Computed values

Within r2SCAN + spin-orbit coupling, p-type carriers in Ba6SnNb4O18 (R-3m) is found to have a maximum power factor per unit relaxation time (PF/τ) at 300 K of 16 ×10¹⁰ W/(m K² s), a maximum power factor per unit relaxation time (PF/τ) at 600 K of 21 ×10¹⁰ W/(m K² s) and a maximum power factor per unit relaxation time (PF/τ) at 900 K of 22 ×10¹⁰ W/(m K² s).

Within HSE06 + spin-orbit coupling, p-type carriers in Li5NbO5 (C2/c) is found to have a maximum power factor per unit relaxation time (PF/τ) at 300 K of 23 ×10¹⁰ W/(m K² s), a maximum power factor per unit relaxation time (PF/τ) at 600 K of 34 ×10¹⁰ W/(m K² s) and a maximum power factor per unit relaxation time (PF/τ) at 900 K of 37 ×10¹⁰ W/(m K² s).

Within HSE06 + spin-orbit coupling, conduction electrons in TlBa2(OH)7 (C2/c) is found to have a maximum power factor per unit relaxation time (PF/τ) at 300 K of 2.9 ×10¹⁰ W/(m K² s), a maximum power factor per unit relaxation time (PF/τ) at 600 K of 8.1 ×10¹⁰ W/(m K² s) and a maximum power factor per unit relaxation time (PF/τ) at 900 K of 14 ×10¹⁰ W/(m K² s).

P-type carriers in Li6Nb2O7 (P-1) was studied in HSE06 + spin-orbit coupling, where its maximum power factor per unit relaxation time (PF/τ) at 300 K equals 24 ×10¹⁰ W/(m K² s), its maximum power factor per unit relaxation time (PF/τ) at 600 K equals 46 ×10¹⁰ W/(m K² s) and its maximum power factor per unit relaxation time (PF/τ) at 900 K equals 58 ×10¹⁰ W/(m K² s).

Conduction electrons in ordered Ba0.5Ca0.5As (P-6m2) was studied in r2SCAN + spin-orbit coupling (remark: The undoped crystal's own electrons and holes change the coefficient by 10 μV/K or more up to 10¹⁸ per cm³ at 300 K, up to 10¹⁹ at 600 K and up to 10¹⁹ at 900 K, and the second set's often at heavier doping and lower temperature too. Those values hang on the gap, and on giving electrons and holes the same relaxation time. r2SCAN usually makes a gap too narrow. HSE06 gives these bands a gap of 0.44 eV), where its maximum power factor per unit relaxation time (PF/τ) at 300 K equals 4.3 ×10¹⁰ W/(m K² s), its maximum power factor per unit relaxation time (PF/τ) at 600 K equals 17 ×10¹⁰ W/(m K² s) and its maximum power factor per unit relaxation time (PF/τ) at 900 K equals 38 ×10¹⁰ W/(m K² s).

P-type carriers in strontium magnesium fluoride (SrMgF4) (Cmcm) was studied in r2SCAN + spin-orbit coupling (remark: The holes are so heavy that they may hop rather than move in bands, which the calculation assumes), where its maximum power factor per unit relaxation time (PF/τ) at 300 K equals 14 ×10¹⁰ W/(m K² s), its maximum power factor per unit relaxation time (PF/τ) at 600 K equals 20 ×10¹⁰ W/(m K² s) and its maximum power factor per unit relaxation time (PF/τ) at 900 K equals 22 ×10¹⁰ W/(m K² s).

Holes in zinc-blende MgSe (F-43m) was studied in r2SCAN + spin-orbit coupling, where its maximum power factor per unit relaxation time (PF/τ) at 300 K equals 12 ×10¹⁰ W/(m K² s), its maximum power factor per unit relaxation time (PF/τ) at 600 K equals 39 ×10¹⁰ W/(m K² s) and its maximum power factor per unit relaxation time (PF/τ) at 900 K equals 69 ×10¹⁰ W/(m K² s).

Within HSE06 + spin-orbit coupling, p-type carriers in ordered Sc0.5Al0.5N (Pmc2_1) is found to have a maximum power factor per unit relaxation time (PF/τ) at 300 K of 17 ×10¹⁰ W/(m K² s), a maximum power factor per unit relaxation time (PF/τ) at 600 K of 36 ×10¹⁰ W/(m K² s) and a maximum power factor per unit relaxation time (PF/τ) at 900 K of 47 ×10¹⁰ W/(m K² s).

Within r2SCAN + spin-orbit coupling, p-type carriers in Ca6Se5S (C2/m) is found to have a maximum power factor per unit relaxation time (PF/τ) at 300 K of 5.8 ×10¹⁰ W/(m K² s), a maximum power factor per unit relaxation time (PF/τ) at 600 K of 16 ×10¹⁰ W/(m K² s) and a maximum power factor per unit relaxation time (PF/τ) at 900 K of 30 ×10¹⁰ W/(m K² s).

P-type carriers in Ba3SrTa2O9 (P6_3/m) was studied in r2SCAN + spin-orbit coupling (remark: The holes are so heavy that they may hop rather than move in bands, which the calculation assumes), where its maximum power factor per unit relaxation time (PF/τ) at 300 K equals 7.8 ×10¹⁰ W/(m K² s), its maximum power factor per unit relaxation time (PF/τ) at 600 K equals 7.7 ×10¹⁰ W/(m K² s) and its maximum power factor per unit relaxation time (PF/τ) at 900 K equals 7.8 ×10¹⁰ W/(m K² s).

Within r2SCAN + spin-orbit coupling, p-type carriers in Te2Se (R3m) (remark: The undoped crystal's own electrons and holes change the coefficient by 10 μV/K or more up to 10¹⁹ per cm³ at 600 K and up to 10²⁰ at 900 K, and the second set's often at heavier doping and lower temperature too. Those values, of which some even have their sign reversed, hang on the gap, and on giving electrons and holes the same relaxation time. r2SCAN usually makes a gap too narrow. HSE06 gives these bands a gap of 0.41 eV) is found to have a maximum power factor per unit relaxation time (PF/τ) at 300 K of 56 ×10¹⁰ W/(m K² s), a maximum power factor per unit relaxation time (PF/τ) at 600 K of 120 ×10¹⁰ W/(m K² s) and a maximum power factor per unit relaxation time (PF/τ) at 900 K of 160 ×10¹⁰ W/(m K² s).

Conduction electrons in Li2CaHfF8 (I-4) was studied in HSE06 + spin-orbit coupling (remark: The electrons are so heavy that they may hop rather than move in bands, which the calculation assumes), where its maximum power factor per unit relaxation time (PF/τ) at 300 K equals 2.7 ×10¹⁰ W/(m K² s), its maximum power factor per unit relaxation time (PF/τ) at 600 K equals 1.6 ×10¹⁰ W/(m K² s) and its maximum power factor per unit relaxation time (PF/τ) at 900 K equals 1.1 ×10¹⁰ W/(m K² s).

Within r2SCAN + spin-orbit coupling, conduction electrons in magnesium indium oxide (MgIn2O4) (Imma) is found to have a maximum power factor per unit relaxation time (PF/τ) at 300 K of 2.0 ×10¹⁰ W/(m K² s), a maximum power factor per unit relaxation time (PF/τ) at 600 K of 5.6 ×10¹⁰ W/(m K² s) and a maximum power factor per unit relaxation time (PF/τ) at 900 K of 10 ×10¹⁰ W/(m K² s).

Within r2SCAN + spin-orbit coupling, conduction electrons in AgCuHgSiS4 (I-4) (remark: The undoped crystal's own electrons and holes change the coefficient by 10 μV/K or more up to 10¹⁸ per cm³ at 900 K, and the second set's often at heavier doping and lower temperature too. Those values hang on the gap, and on giving electrons and holes the same relaxation time. r2SCAN usually makes a gap too narrow. HSE06 gives these bands a gap of 1.45 eV) is found to have a maximum S²σ/τ at 300 K for abs(S) ≥ 100 μV/K of 1.7 ×10¹⁰ W/(m K² s), a maximum S²σ/τ at 600 K for abs(S) ≥ 100 μV/K of 5.7 ×10¹⁰ W/(m K² s) and a maximum S²σ/τ at 900 K for abs(S) ≥ 100 μV/K of 30 ×10¹⁰ W/(m K² s).

Holes in Pb3Zr2TiO9 (Cm) was studied in r2SCAN + spin-orbit coupling, where its maximum power factor per unit relaxation time (PF/τ) at 300 K equals 11 ×10¹⁰ W/(m K² s), its maximum power factor per unit relaxation time (PF/τ) at 600 K equals 27 ×10¹⁰ W/(m K² s) and its maximum power factor per unit relaxation time (PF/τ) at 900 K equals 40 ×10¹⁰ W/(m K² s).

Within r2SCAN + spin-orbit coupling, holes in Cu9SbAs2S12 (I-42m) (remark: The undoped crystal's own electrons and holes change the coefficient by 10 μV/K or more up to 10²⁰ per cm³ at 300 K, up to 10²⁰ at 600 K and up to 10²¹ at 900 K, and the second set's often at heavier doping and lower temperature too. Those values hang on the overlap, and on giving electrons and holes the same relaxation time. r2SCAN can close a real gap. HSE06 gives these bands a gap of 0.62 eV) is found to have a maximum power factor per unit relaxation time (PF/τ) at 300 K of 12 ×10¹⁰ W/(m K² s), a maximum power factor per unit relaxation time (PF/τ) at 600 K of 30 ×10¹⁰ W/(m K² s) and a maximum power factor per unit relaxation time (PF/τ) at 900 K of 41 ×10¹⁰ W/(m K² s).

Conduction electrons in GeF3 (Fm-3m) was studied in r2SCAN + spin-orbit coupling, where its maximum power factor per unit relaxation time (PF/τ) at 300 K equals 12 ×10¹⁰ W/(m K² s), its maximum power factor per unit relaxation time (PF/τ) at 600 K equals 33 ×10¹⁰ W/(m K² s) and its maximum power factor per unit relaxation time (PF/τ) at 900 K equals 57 ×10¹⁰ W/(m K² s).

Holes in OsAl2 (I4/mmm) was studied in HSE06 + spin-orbit coupling, where its maximum power factor per unit relaxation time (PF/τ) at 300 K equals 16 ×10¹⁰ W/(m K² s), its maximum power factor per unit relaxation time (PF/τ) at 600 K equals 52 ×10¹⁰ W/(m K² s) and its maximum power factor per unit relaxation time (PF/τ) at 900 K equals 95 ×10¹⁰ W/(m K² s).

Within HSE06 + spin-orbit coupling, conduction electrons in Ba2As6O11 (P1) is found to have a maximum power factor per unit relaxation time (PF/τ) at 300 K of 8.5 ×10¹⁰ W/(m K² s), a maximum power factor per unit relaxation time (PF/τ) at 600 K of 11 ×10¹⁰ W/(m K² s) and a maximum power factor per unit relaxation time (PF/τ) at 900 K of 12 ×10¹⁰ W/(m K² s).

Within HSE06 + spin-orbit coupling, p-type carriers in magnesium metastannate (MgSnO3) (I4/mcm) is found to have a maximum power factor per unit relaxation time (PF/τ) at 300 K of 63 ×10¹⁰ W/(m K² s), a maximum power factor per unit relaxation time (PF/τ) at 600 K of 80 ×10¹⁰ W/(m K² s) and a maximum power factor per unit relaxation time (PF/τ) at 900 K of 78 ×10¹⁰ W/(m K² s).

Within HSE06 + spin-orbit coupling, electrons in La2Ag2Ti3O10 (I4/mmm) is found to have a maximum power factor per unit relaxation time (PF/τ) at 300 K of 4.1 ×10¹⁰ W/(m K² s), a maximum power factor per unit relaxation time (PF/τ) at 600 K of 12 ×10¹⁰ W/(m K² s) and a maximum power factor per unit relaxation time (PF/τ) at 900 K of 22 ×10¹⁰ W/(m K² s).

Within r2SCAN + spin-orbit coupling, p-type carriers in SrCd2P2 (P-3m1) is found to have a maximum S²σ/τ at 300 K for abs(S) ≥ 100 μV/K of 9.8 ×10¹⁰ W/(m K² s).

Conduction electrons in PbFCl-type calcium hydride bromide was studied in r2SCAN + spin-orbit coupling, where its maximum S²σ/τ at 300 K for abs(S) ≥ 100 μV/K equals 5.7 ×10¹⁰ W/(m K² s) and its maximum S²σ/τ at 600 K for abs(S) ≥ 100 μV/K equals 25 ×10¹⁰ W/(m K² s).

P-type carriers in Hg4BeSe5 (I-4) was studied in r2SCAN + spin-orbit coupling (remark: The undoped crystal's own electrons and holes change the coefficient by 10 μV/K or more up to 10¹⁹ per cm³ at 300 K, up to 10¹⁹ at 600 K and up to 10²⁰ at 900 K, and the second set's often at heavier doping and lower temperature too. Those values, of which some even have their sign reversed, hang on the gap, and on giving electrons and holes the same relaxation time. r2SCAN usually makes a gap too narrow. HSE06 gives these bands a gap of 0.50 eV), where its maximum power factor per unit relaxation time (PF/τ) at 300 K equals 7.6 ×10¹⁰ W/(m K² s), its maximum power factor per unit relaxation time (PF/τ) at 600 K equals 25 ×10¹⁰ W/(m K² s) and its maximum power factor per unit relaxation time (PF/τ) at 900 K equals 42 ×10¹⁰ W/(m K² s).

Conduction electrons in AgGe2As3 (Cc) was studied in HSE06 + spin-orbit coupling, where its maximum power factor per unit relaxation time (PF/τ) at 300 K equals 5.5 ×10¹⁰ W/(m K² s), its maximum power factor per unit relaxation time (PF/τ) at 600 K equals 18 ×10¹⁰ W/(m K² s) and its maximum power factor per unit relaxation time (PF/τ) at 900 K equals 33 ×10¹⁰ W/(m K² s).

Within HSE06 + spin-orbit coupling, conduction electrons in CdBeSe2 (I-42d) is found to have a maximum power factor per unit relaxation time (PF/τ) at 300 K of 1.7 ×10¹⁰ W/(m K² s), a maximum power factor per unit relaxation time (PF/τ) at 600 K of 4.7 ×10¹⁰ W/(m K² s) and a maximum power factor per unit relaxation time (PF/τ) at 900 K of 8.3 ×10¹⁰ W/(m K² s).

P-type carriers in SrSnGeO5 (C2/c) was studied in r2SCAN + spin-orbit coupling, where its maximum power factor per unit relaxation time (PF/τ) at 300 K equals 15 ×10¹⁰ W/(m K² s), its maximum power factor per unit relaxation time (PF/τ) at 600 K equals 19 ×10¹⁰ W/(m K² s) and its maximum power factor per unit relaxation time (PF/τ) at 900 K equals 19 ×10¹⁰ W/(m K² s).

Within r2SCAN + spin-orbit coupling, holes in NaGe3P3 (Pmc21) is found to have a maximum power factor per unit relaxation time (PF/τ) at 300 K of 13 ×10¹⁰ W/(m K² s), a maximum power factor per unit relaxation time (PF/τ) at 600 K of 23 ×10¹⁰ W/(m K² s) and a maximum power factor per unit relaxation time (PF/τ) at 900 K of 29 ×10¹⁰ W/(m K² s).

Conduction electrons in ordered CuGa0.5Al0.5Te2 (I-4) was studied in HSE06 + spin-orbit coupling, where its maximum S²σ/τ at 300 K for abs(S) ≥ 100 μV/K equals 6.2 ×10¹⁰ W/(m K² s).

Within HSE06 + spin-orbit coupling, conduction electrons in HfZrON2 (I4mm) is found to have a maximum power factor per unit relaxation time (PF/τ) at 300 K of 10 ×10¹⁰ W/(m K² s), a maximum power factor per unit relaxation time (PF/τ) at 600 K of 20 ×10¹⁰ W/(m K² s) and a maximum power factor per unit relaxation time (PF/τ) at 900 K of 30 ×10¹⁰ W/(m K² s).

Within HSE06 + spin-orbit coupling, conduction electrons in Ca4SiN4 (P2_1/c) is found to have a maximum power factor per unit relaxation time (PF/τ) at 300 K of 2.8 ×10¹⁰ W/(m K² s), a maximum power factor per unit relaxation time (PF/τ) at 600 K of 7.4 ×10¹⁰ W/(m K² s) and a maximum power factor per unit relaxation time (PF/τ) at 900 K of 12 ×10¹⁰ W/(m K² s).

Conduction electrons in As2Te2S (R-3m) was studied in r2SCAN + spin-orbit coupling (remark: The undoped crystal's own electrons and holes change the coefficient by 10 μV/K or more up to 10¹⁸ per cm³ at 600 K and up to 10¹⁹ at 900 K, and the second set's often at heavier doping and lower temperature too. Those values hang on the gap, and on giving electrons and holes the same relaxation time. r2SCAN usually makes a gap too narrow. HSE06 gives these bands a gap of 0.81 eV), where its maximum power factor per unit relaxation time (PF/τ) at 300 K equals 14 ×10¹⁰ W/(m K² s).